Simulation summary

Crystal; Symmetry; Theory; Result
Zn2CrMn2O8; Pmn21, #31; PBE+U; "unit cell volume 279.0 Å³; number of formula units Z 2"
Tl3PO4 (thallium(I) phosphate); P63, #173; DFT-r2SCAN; "unit cell volume 320.3 Å³; number of formula units Z 2"
CuW; P4/mmm, #123; PW91; unit cell volume (2 atoms) 28.17 Å³
Fe9O10; P-1; r2SCAN+U; unit cell volume (Z = 1) 197.4 Å³
NbCo6Sn3; P63/m, #176; DFT-r2SCAN; "unit cell volume 317.6 Å³; number of atoms in the cell 20"
Sr3NbN3; Cmcm, #63; SevenNet-0+D3(BJ) (machine-learned potential); unit cell volume (28 atoms) 546.5 Å³
Hf2Ti3VN6; Cm, #8; DFT-PBEsol; "unit cell volume 239.5 Å³; number of formula units Z 2"
SiB2CS2; P3m1; DFT-r2SCAN; "unit cell volume 236.9 Å³; number of formula units Z 3"
Cs6ZnSnS6; Cm, #8; PET-MAD-S 1.6 (machine-learned potential); "unit cell volume (Z = 2) 1027 Å³; volume per atom 36.69 Å³"
SbSO; I4/mmm, #139; SOGGA; "unit cell volume (Z = 4) 201.1 Å³; volume per atom 16.76 Å³"
Zn2SnGeO6; R3, #146; rigid-ion Morse (force field); "unit cell volume (hexagonal axes) 313.5 Å³; number of atoms in the cell 30"
CsLu7S11; Cmce; DFT-PBEsol; "unit cell volume (152 atoms) 3709 Å³; volume per atom 24.40 Å³"
2H-CuInO2; P63/mmc; SCAN; unit cell volume (8 atoms) 109.4 Å³
Nb2PtSi2; Immm; MACE-MPA-0 (machine-learned potential); "unit cell volume (Z = 2) 151.9 Å³; volume per atom 15.19 Å³"
Y4Co2Pd; C2/m, #12; DFT-PBEsol; "unit cell volume 293.4 Å³; number of atoms in the cell 14; volume per atom 20.96 Å³"
K2Ag2ZrSe4; C222, #21; r2SCAN+rVV10; unit cell volume (18 atoms) 509.2 Å³
TiV5Cr2; I4/mmm, #139; DFT (LDA); "unit cell volume 198.0 Å³; number of atoms in the cell 16"
AlGa; R-3m, #166; DFT-r2SCAN; "unit cell volume (hexagonal axes) 99.31 Å³; number of atoms in the cell 6"
C4Br2F6Te; C2/c, #15; HSE06+D3(BJ); unit cell volume (Z = 4) 967.3 Å³
Ga4P2AsSb; R3m; r2SCAN+SOC; "unit cell volume (hexagonal axes) 549.8 Å³; number of formula units Z 3; volume per atom 22.91 Å³"
CdZnSe2; Pmn21, #31; DFT-r2SCAN; "unit cell volume 203.7 Å³; number of atoms in the cell 8; volume per atom 25.47 Å³"
NbW2CN2; C2, #5; DFT-r2SCAN; "unit cell volume 125.6 Å³; number of formula units Z 2"
KBa4P3; I4/mcm; r2SCAN+rVV10; "unit cell volume (32 atoms) 1076 Å³; volume per atom 33.64 Å³"
SrTi2SnO6; P4/mmm, #123; DFT-PBEsol; unit cell volume (Z = 1) 118.6 Å³
MgCu7O8; Pm, #6; DFT-PBE; "unit cell volume 190.5 Å³; number of atoms in the cell 16"
SnGeO4; P21/c, #14; DFT-PBEsol; "unit cell volume 129.0 Å³; number of formula units Z 2"
MgBeSn2P2As2; P1, #1; LAK; unit cell volume (Z = 1) 193.9 Å³
CClF3 (chlorotrifluoromethane); Cmc21, #36; DFT (LDA); "unit cell volume 247.2 Å³; number of formula units Z 4; volume per atom 12.36 Å³"
CuZn2AlTe4; I-42m, #121; r2SCAN+rVV10; "unit cell volume 441.0 Å³; number of atoms in the cell 16; volume per atom 27.56 Å³"
Sc2ZrGeN; Cmcm; DFT-r2SCAN; "unit cell volume 335.6 Å³; number of formula units Z 4"
Nb7W6O30; P3, #143; DFT-PBEsol; "unit cell volume 566.0 Å³; number of atoms in the cell 43"
Cd2Sn2Sb3P; C2, #5; r2SCAN+rVV10; "unit cell volume 509.3 Å³; number of atoms in the cell 16"